We ran r²SCAN+SOC on a neutral vacancy on the Al sublattice (VAl) (site 2 of 4) in Al8LaCa3 (#160) (48-atom cell, from the pure elements) and found that its ΔE_f is 1.49 eV.
We ran SevenNet-l3i5+D3(BJ) (machine-learned potential) on a neutral O vacancy (site 4 of 4) in TaNbO4 (I41) (24-atom cell, from the pure elements) and found that its ΔE_f is 5.46 eV.
We ran r²SCAN on a neutral vacancy on the Sn sublattice (VSn) in Sn2Ti3O10 (#35) (site 2b at 0 0.5 0.49, Sn-rich) and found that its ΔE_f is 9.49 eV.
When a neutral vacancy on the Sn sublattice (VSn) (site 1 of 2) in ordered Sn0.75Si0.25O2 (#71) (36-atom cell, from the pure elements) is calculated with r²SCAN, the ΔE_f is 12.04 eV.
When a neutral vacancy on the Pd sublattice (VPd) (site 6 of 7) in Pd13Pt2 (#2) (30-atom cell, Pd-rich) is calculated with DFT-LDA (remark: doubtful: it includes the strain energy of another functional's geometry), the ΔE_f is 1.94 eV.
We ran r²SCAN+rVV10 on a neutral vacancy on the In sublattice (VIn) in InCdAsTe (#160) (In-rich) and found that its ΔE_f is 3.92 eV.
When a neutral Se-on-Te antisite (site 2 of 3) in Ga8Te3Se5 (Pm) (32-atom cell, from the pure elements) is calculated with r²SCAN+rVV10+SOC (remark: doubtful: it includes the strain energy of another functional's geometry), the ΔE_f is -0.68 eV.
When a neutral vacancy on the Ca sublattice (VCa) in Al2Ca4Si2O11 (#5) (site 2a at 0 0 0, Ca-rich) is calculated with r²SCAN, the ΔE_f is 8.40 eV.
We ran r²SCAN+rVV10 on a neutral vacancy on the P sublattice (VP) in Cd2BaP2 (#164) (P-rich) and found that its ΔE_f is 2.91 eV.
When a neutral Li-on-Mn antisite in LiMnO2 (Fddd) (32-atom cell, from the pure elements) is calculated with r²SCAN, the ΔE_f is 0.52 eV.
When a neutral vacancy on the Pd sublattice (VPd) in Ga3Pd7 (#12) (Pd-rich) is calculated with r²SCAN, the ΔE_f is 1.29 eV.
When a neutral vacancy on the La sublattice (VLa) in LaCsTe2 (#166) (28-atom cell, from the pure elements) is calculated with DFT-LDA (remark: doubtful: it includes the strain energy of another functional's geometry), the ΔE_f is 7.66 eV.
When a neutral vacancy on the Lu sublattice (VLu) in CdNi4Lu (#216) (24-atom cell, from the pure elements) is calculated with r²SCAN, the ΔE_f is 4.14 eV.
We ran PET-OMat-S (machine-learned potential) on a neutral In vacancy (site 5 of 5) in In5GaAl2As8 (Pm) (32-atom cell, from the pure elements) and found that its ΔE_f is 2.92 eV.
When a neutral Be antisite on the P site (BeP) (site 2 of 4) in BeP2 (beryllium diphosphide) (#14) (24-atom cell, Be-rich) is calculated with r²SCAN+D3(BJ)-ATM, the ΔE_f is 2.30 eV.
We ran HSE on a neutral In-on-Pd antisite in Sc4RhPd2In (R-3m) (32-atom cell, from the pure elements) (remark: doubtful: it includes the strain energy of another functional's geometry) and found that its ΔE_f is 1.34 eV.
We ran r²SCAN+SOC on a neutral Pd vacancy (next to 3 Au, 6 Pd and 3 Zn) in Pd5Au2Zn2 (C2/m) (36-atom cell, from the pure elements) (remark: doubtful: it includes the strain energy of another functional's geometry) and found that its ΔE_f is 1.29 eV.
When a neutral Ti antisite on the Au site (TiAu) in InAuTi4N2 (#187) (32-atom cell, from the pure elements) is calculated with PET-OMat-S (machine-learned potential), the ΔE_f is 0.59 eV.
When a neutral vacancy on the Zn sublattice (VZn) (next to 1 Pt and 2 Zn) in Zn4Pt2La3 (#12) (27-atom cell, from the pure elements) is calculated with HSE (remark: doubtful: it includes the strain energy of another functional's geometry), the ΔE_f is 1.00 eV.
When a neutral Zn vacancy in Ba2AgZn4Ga3 (P-4m2) (site 2g at 0 0.5 0.88, Zn-rich) is calculated with r²SCAN, the ΔE_f is 0.82 eV.
When a neutral H vacancy in K2CdAsH (P21/m) (30-atom cell, from the pure elements) is calculated with BLYP+D3 (remark: doubtful: it includes the strain energy of another functional's geometry), the ΔE_f is 1.07 eV.
We ran DFT-LDA on a neutral Ti antisite on the Ge site (TiGe) (site 2 of 2) in TiHfGe2O8 (#44) (24-atom cell, from the pure elements) and found that its ΔE_f is -4.45 eV.
When a neutral Nb vacancy in ZrNbMn4 (F-43m) (24-atom cell, from the pure elements) is calculated with r²SCAN+rVV10, the ΔE_f is 4.09 eV.
When a neutral vacancy on the La sublattice (VLa) in Cu4AuLa (#216) (24-atom cell, from the pure elements) is calculated with SevenNet-0 (machine-learned potential), the ΔE_f is 2.80 eV.